{"compound": "In2AlN3", "space_group": "P-3m1", "method": "DFT (r2SCAN)", "remark": "without LO-TO splitting", "ω_max(Γ) [cm^-1]": 632}
{"compound": "K2SeBr2Cl4", "space_group": "I4/mmm", "method": "hybrid DFT (HSE06)", "theoretical direct gap E_g^dir [eV]": 3.04, "theoretical band-gap energy (incl. SOC) [eV]": 2.53}
{"compound": "Sb6AlN3As4", "space_group": "R3m", "method": "DFT (r2SCAN)", "remark": "doubtful: it includes the strain energy of another functional's geometry", "heat of formation [eV/atom]": 0.3}
{"compound": "C18H10Cl2", "space_group": "P-1", "method": "r2SCAN+rVV10 shifted to the HSE06 gap", "refractive index n (λ → ∞)": 2.16, "electronic part of the relative permittivity (ε_el)": 4.65, "n at 589 nm": 2.46, "double refraction at long wavelengths": 0.742, "birefringence at a wavelength of 589 nm": 1.321, "energy at which direct absorption first reaches 1 per micrometre [eV]": 1.74}
{"compound": "Li(NH3)BH4", "space_group": "Pnma", "system": "N vacancy", "method": "DD-RSH-CAM", "ε(+1/−1) − E_v [eV]": 6.21, "E_c − ε(+1/−1) [eV]": 3.94}
{"compound": "Fe4CoAl", "space_group": "P4/mmm", "system": "(101) surface, 10.7 Å film", "method": "r2SCAN+rVV10", "density of electronic states g(E) within roughly 0.2 eV on either side of the Fermi level [states/eV per atom]": 0.546, "spin polarisation near the Fermi level [%]": -46.31, "highest spin moment of any atom [μ_B]": 3.157}
{"compound": "Cu5InGe", "space_group": "P4/mmm", "method": "DFT (r2SCAN)", "real part of the relative permittivity at 633 nm": -10, "optical dielectric constant (imaginary part, 633 nm)": 8.5}
{"compound": "ZrIrPdCu", "space_group": "Pmmm", "method": "DFT (r2SCAN)", "remark": "metallic, and in good metals electrons carry most of the heat", "Pugh's ratio B/G": 2.31, "v_l [km s⁻¹]": 5.05, "transverse wave speed c_T [km s⁻¹]": 2.64, "mean sound velocity v_m [km s⁻¹]": 2.96, "θ_D [K]": 355, "lower limit of lattice thermal conductivity [W/m·K]": 0.94}